Calculated properties

Formula & Space group & System & Theory & Remark & Result \\
\hline
RhCuAuZn & Pmmm & - & DFT (r2SCAN) & - & colour CIELAB (L*) 78; colour CIELAB (a*) 1; colour CIELAB (b*) 3; colour CIELAB (C*) 4 \\
CaLaNS & R3m & - & DFT (r2SCAN) & - & electrons per atom (filled shells, La 5d) 1.8; band centre from the valence band top (filled shells, La 5d) -2.11 eV; electrons per atom (filled shells, La 4f) 0.2; band centre from the valence band top (filled shells, La 4f) -0.68 eV; electrons per atom (filled shells, N 2p) 4.2; band centre from the valence band top (filled shells, N 2p) -0.48 eV \\
B2NbO6Tl & Pna2_1 & - & DFT (r2SCAN) & - & mean phonon frequency (Tl) 38 cm-1; mean phonon frequency (Nb) 267 cm-1; mean phonon frequency (B) 899 cm-1; mean phonon frequency (O) 488 cm-1 \\
tetragonal C2Sr & - & - & r2SCANh & - & theoretical band gap 2.8 eV \\
AgAlGaRu & F-43m & - & optB88-vdW & - & theoretical band gap 0.0 eV \\
CaFeO3 & Pnma & - & r2SCAN+U & - & mean Bader charge (Ca) 1.61 e; mean Bader charge (Fe) 1.97 e; mean Bader charge (O) -1.19 e \\
RhSSn & P2_1/c & - & HSE06 + SOC & - & undoped Seebeck coefficient (best conducting, 300 K) 430 μV/K; undoped Seebeck coefficient (best conducting, 600 K) 230 μV/K; undoped Seebeck coefficient (best conducting, 900 K) 176 μV/K; undoped Seebeck coefficient (second, 300 K) 711 μV/K; undoped Seebeck coefficient (second, 600 K) 374 μV/K; undoped Seebeck coefficient (second, 900 K) 192 μV/K \\
AuBa2Ge3Mg4 & P-4m2 & - & DFT (r2SCAN) & - & formation energy -0.6 eV per atom \\
Ca2O8Pt3 & R-3m & - & DFT (r2SCAN) & - & mean linear thermal expansion at 300 K in the full quasi-harmonic approximation by r2SCAN 4.9 10⁻⁶/K; share of the positive part of the expansion at 300 K that modes with a negative Grüneisen parameter cancel, by r2SCAN 6 %; ratio of the lattice thermal conductivity to the linear expansion at 300 K in r2SCAN 5.55 MW/m \\
ErSi & Cmcm & - & optB86b-vdW & 4f moments left out & net magnetic moment 0.0 μB per atom \\
MnCoGe & Pnma & (201) surface & DFT (r2SCAN) & - & work function 4.4 eV \\
CS3Te4Y8 & R-3m & - & DFT (r2SCAN) & - & interband ε2 (0.5 eV) 23; interband ε2 (0.75 eV) 24; interband ε2 (1 eV) 18; interband ε2 (1.25 eV) 12; interband ε2 (1.5 eV) 8.7; interband ε2 (2 eV) 9.1 \\